Simulation summary

When Ti2SSe2Te (space group P3m1) is calculated with PBEsol+DMFT, the linear specific heat coefficient γ is 4.890 mJ/(mol K²).

When Fe2Ba2N3 (space group Cmce) is calculated with r²SCAN, the cohesion energy is 4.54 eV atom⁻¹, the electronic DOS g(E_F) is 0.32 per eV per atom, the bare electronic specific heat coefficient γ is 5.25 mJ/(mol K²) and the D_calc is 5.57 g/cc.

When Cr3GeP (space group Cmcm) is calculated with PBEsol+DMFT, the linear specific heat coefficient γ is 17.770 mJ/(mol K²).

When Ni2HfTe3 (space group C2/m) is calculated with PBEsol+DMFT, the linear specific heat coefficient γ is 17.724 mJ/(mol K²).

We ran r²SCAN on SnAu2La2 (space group P4/mbm) and found that its energy above the ground-state hull is 8 meV atom⁻¹, its cohesion energy is 4.52 eV atom⁻¹, its electronic DOS g(E_F) is 0.50 per eV per atom, its bare electronic specific heat coefficient γ is 5.95 mJ/(mol K²), its D_calc is 9.83 g/cc and its formation energy with SOC is -0.942 eV atom⁻¹.

We ran PBEsol+DMFT on VWCd2N4 (space group P-6m2) (on the lattice of Cd2WMoN4) and found that its linear specific heat coefficient γ is 17.808 mJ/(mol K²).

When TiCr3GaSe8 (space group R3m) is calculated with r²SCAN, the phonon entropy S_ph(50 K) is 38 J/(mol K), the phonon entropy S_ph(100 K) is 134 J/(mol K), the phonon entropy S_ph(200 K) is 302 J/(mol K), the phonon entropy S_ph(298 K) is 417 J/(mol K), the phonon entropy S_ph(600 K) is 636 J/(mol K) and the phonon entropy S_ph(1000 K) is 800 J/(mol K).

When NbTi2B4 (space group Imm2) is calculated with a learned potential, quasi-harmonic to first order, at constant pressure, without any electrons' part, on a structure that the potential relaxed and DFT didn't, the constant-pressure heat capacity at 300 K from a machine-learning potential is 116.2 J/(mol K).